DFT results

When CaBr2·4H2O [P-1] is calculated with r2SCAN+rVV10, the field gradient Vzz (Ca) is 1.78 ×10²¹ V/m², the field gradient's asymmetry (Ca) is 0.69, the quadrupole coupling size (Ca) is 1.76 MHz and the highest NQR line (Ca) is 0.358 MHz. When BaAu2GeSe2S2 [#5] (at 300 kelvin) is calculated with r2SCAN+rVV10, the median free path (heat carriers) is 14 nm, the median speed (heat carriers) is 1.2 km/s and the median lifetime (heat carriers) is 11 ps. When AlSi [#11] is calculated with LDA, the density of states within about 0.2 eV of the Fermi level is 0.323 states/eV per atom and the mean Fermi velocity is 11.21 10⁵ m/s. When a native Pr interstitial in PrErH2Cl4 [#187] is calculated with r2SCAN+rVV10 with HSE06 band edges (remark: 4f levels left out), the transition level above valence band (+2/+1) is 3.50 eV, the transition level below conduction band (+2/+1) is 1.50 eV, the transition level above valence band (+1/0) is 4.10 eV and the transition level below conduction band (+1/0) is 0.90 eV. When conduction electrons in SnB2O3F2 [#157] is calculated with r2SCAN with spin–orbit coupling, the highest power factor over relaxation time (300 K) is 14 ×10¹⁰ W/(m K² s), the highest power factor over relaxation time (600 K) is 33 ×10¹⁰ W/(m K² s) and the highest power factor over relaxation time (900 K) is 45 ×10¹⁰ W/(m K² s). We ran r2SCAN+rVV10 shifted to the HSE06 gap on CsNpPuCl6 [#15] and found that its refractive index at long wavelengths is 1.90, its electronic permittivity is 3.62, its refractive index at 589 nm is 1.68, its birefringence at long wavelengths is 0.482, its birefringence at 589 nm is 0.424 and its onset of direct absorption at 1 per μm is 1.43 eV. We ran SevenNet-l3i5 (machine-learned potential) on TaV2MoO6 [#146] (under 7.5 GPa pressure) and found that its lowest optical phonon at the zone centre (negative if imaginary) is 129.5 cm⁻¹. We ran r2SCAN with spin–orbit coupling on NaAlVF6 [#163] and found that its orbital moments (spins along c, V) is -0.028 μB and its orbital moments (spins along a, V) is -0.025 μB. When the tetragonal NbP(001)/cubic ZnSe(110) interface is calculated with r2SCAN+rVV10, the shortest distance across is 2.61 Å. We ran r2SCAN+rVV10 on amorphous Hf72Si28 oxynitride with 50% N (remark: a learned potential made the glass) and found that its harmonic heat capacity (500 K) is 0.347 J/(g K) and its harmonic heat capacity (600 K) is 0.362 J/(g K). When Cs3Na3MgBr8 [R-3m] is calculated with HSE06, the calculated least direct gap is 5.10 eV, the calculated band gap with spin-orbit coupling is 4.93 eV and the calculated least direct gap with spin-orbit coupling is 4.93 eV. When AgTa3S6 [P63/mcm] is calculated with r²SCAN, the reflectance (450 nm) is 32 %, the reflectance (550 nm) is 28 %, the reflectance (633 nm) is 24 % and the reflectance (650 nm) is 24 %.